Computed values

Crystal; Space group; Method; Site magnetic moment (max.) [μ_B]; Saturation magnetisation μ_0M_s [T]; E(lowest non-FM order) − E(FM) [meV per magnetic atom]
tetragonal manganese vanadium oxide Mn₁₈VO₂₀; P4̄2m, tetragonal; r²SCAN+U; 4.01; 0.20; -147